monoclinic Na₃LiPb₂O₆ in C2/m, No. 12, at a temperature of 300 K | r2SCAN meta-GGA | third-order anharmonic force in classically sampled thermal configurations as a percent of the harmonic force 19 | 4ph percentage of the scattering rate of heat-carrying modes 13 | tunnelling contribution as a percentage of thermal conductivity 16